1. NbCuBaSe4 (C2, no. 5): r2SCAN+rVV10 net spin moment 0.00 Bohr magnetons per atom
2. KNaPdC2 (P21/m): r2SCAN meta-GGA net spin moment 0.00 Bohr magnetons per atom